Q: What does r²SCAN give for BaAu4Sn4 [C2/m]?
A: The ΔE_hull is 59 meV per atom, the atomization energy per atom is 3.55 eV/atom, the electronic density of states at the Fermi level N(EF) is 0.44 per eV per atom, the band value of the electronic specific heat coefficient is 9.36 mJ/(mol K²), the density is 9.83 g/cm3 and the formation energy with SOC is -0.361 eV/atom.

Task: estimate the r²SCAN result for Ag6NbF12 [R-3].
Answer: ΔE_hull 39 meV per atom, atomization energy per atom 3.67 eV/atom, electronic density of states at the Fermi level N(EF) 0.35 per eV per atom, band value of the electronic specific heat coefficient 16.0 mJ/(mol K²) and density 5.34 g/cm3

Task: estimate the r²SCAN result for La2ZnIn3 [Pmm2].
Answer: ΔE_hull 29 meV per atom, atomization energy per atom 3.36 eV/atom, electronic density of states at the Fermi level N(EF) 0.59 per eV per atom, band value of the electronic specific heat coefficient 8.40 mJ/(mol K²) and density 6.99 g/cm3

Task: estimate the r²SCAN result for La2Rh4IrB4 [Fmmm].
Answer: ΔE_hull 0.0 meV per atom, atomization energy per atom 6.37 eV/atom, electronic density of states at the Fermi level N(EF) 0.34 per eV per atom, band value of the electronic specific heat coefficient 8.7 mJ/(mol K²), density 9.78 g/cm3 and formation energy with SOC -0.778 eV/atom

Task: estimate the r²SCAN result for ZrNbO4 [I4_1md].
Answer: ΔE_hull 95 meV per atom, atomization energy per atom 7.09 eV/atom, electronic density of states at the Fermi level N(EF) 0.35 per eV per atom, band value of the electronic specific heat coefficient 4.98 mJ/(mol K²) and density 5.54 g/cm3

Task: estimate the r²SCAN result for BaSrGa3 [Cmcm].
Answer: ΔE_hull 20 meV per atom, atomization energy per atom 3.01 eV/atom, electronic density of states at the Fermi level N(EF) 0.69 per eV per atom, band value of the electronic specific heat coefficient 8.15 mJ/(mol K²) and density 4.84 g/cm3

Q: What does r²SCAN give for ZrCu4Zn4 [I4/mmm]?
A: The ΔE_hull is 120 meV per atom, the atomization energy per atom is 3.09 eV/atom, the electronic density of states at the Fermi level N(EF) is 0.37 per eV per atom, the band value of the electronic specific heat coefficient is 7.83 mJ/(mol K²) and the density is 8.04 g/cm3.

Task: estimate the r²SCAN result for LaScMgSn2 [I-4m2].
Answer: ΔE_hull 64 meV per atom, atomization energy per atom 3.91 eV/atom, electronic density of states at the Fermi level N(EF) 0.37 per eV per atom, band value of the electronic specific heat coefficient 4.30 mJ/(mol K²), density 5.45 g/cm3 and formation energy with SOC -0.674 eV/atom

Q: What does r²SCAN give for Y6AuIn5 [Cmmm]?
A: The ΔE_hull is 43 meV per atom, the atomization energy per atom is 3.99 eV/atom, the electronic density of states at the Fermi level N(EF) is 0.68 per eV per atom, the band value of the electronic specific heat coefficient is 19.2 mJ/(mol K²), the density is 6.94 g/cm3 and the formation energy with SOC is -0.647 eV/atom.

Task: estimate the r²SCAN result for Th2Pt4BeSi3 [P-4m2].
Answer: ΔE_hull 1 meV per atom, atomization energy per atom 6.38 eV/atom, electronic density of states at the Fermi level N(EF) 0.54 per eV per atom, band value of the electronic specific heat coefficient 12.8 mJ/(mol K²), density 12.68 g/cm3 and formation energy with SOC -1.132 eV/atom

Q: What does r²SCAN+rVV10 give for Ca2Sc3Sb4 [P2_1/c]?
A: The ΔE_hull is 3 meV per atom, the atomization energy per atom is 4.29 eV/atom, the electronic density of states at the Fermi level N(EF) is 0.45 per eV per atom, the band value of the electronic specific heat coefficient is 9.54 mJ/(mol K²), the density is 5.04 g/cm3 and the formation energy with SOC is -1.151 eV/atom.

Task: estimate the r²SCAN result for ZrNiAs [P63/mmc].
Answer: ΔE_hull 1 meV per atom, atomization energy per atom 5.37 eV/atom, electronic density of states at the Fermi level N(EF) 0.68 per eV per atom, band value of the electronic specific heat coefficient 4.80 mJ/(mol K²) and density 7.79 g/cm3

Q: What does r²SCAN give for YHf2Cu4Si4 [Immm]?
A: The ΔE_hull is 52 meV per atom, the atomization energy per atom is 5.23 eV/atom, the electronic density of states at the Fermi level N(EF) is 0.38 per eV per atom, the band value of the electronic specific heat coefficient is 9.8 mJ/(mol K²), the density is 8.07 g/cm3 and the formation energy with SOC is -0.583 eV/atom.

Task: estimate the r²SCAN result for Sr2Rh4SnBi3 [P-4m2].
Answer: ΔE_hull 43 meV per atom, atomization energy per atom 4.06 eV/atom, electronic density of states at the Fermi level N(EF) 0.55 per eV per atom, band value of the electronic specific heat coefficient 12.9 mJ/(mol K²), density 9.40 g/cm3 and formation energy with SOC -0.476 eV/atom

Q: What does r²SCAN give for CaPd2Al9 [I4_1/amd]?
A: The ΔE_hull is 50 meV per atom, the atomization energy per atom is 3.97 eV/atom, the electronic density of states at the Fermi level N(EF) is 0.34 per eV per atom, the band value of the electronic specific heat coefficient is 9.7 mJ/(mol K²) and the density is 4.02 g/cm3.

Q: What does r²SCAN give for Ca5Ga3 [I4/mcm]?
A: The ΔE_hull is 6 meV per atom, the atomization energy per atom is 2.80 eV/atom, the electronic density of states at the Fermi level N(EF) is 0.54 per eV per atom, the band value of the electronic specific heat coefficient is 10.08 mJ/(mol K²) and the density is 2.92 g/cm3.